compound & space group & functional & remark & energy of formation [eV/atom] \\
\hline
Au7Cu2 & #162 & DFT (r2SCAN) & - & 0.0 \\
C2Hf8N3 & #12 & DFT (r2SCAN) & - & -1.2 \\
Ca2N5Sb2Zr10 & #119 & DFT (r2SCAN) & - & -1.3 \\
ScAuCu & Cmcm & BLYP & doubtful: it includes the strain energy of another functional's geometry & -0.6 \\
BaInN & #129 & WC & - & -0.6 \\
La7Sr & #225 & DFT (r2SCAN) & - & 0.1 \\
Ag2SiTe4Zn & #121 & DFT (PBEsol) & - & -0.1 \\
In5Mg & #65 & DFT (r2SCAN) & - & 0.0 \\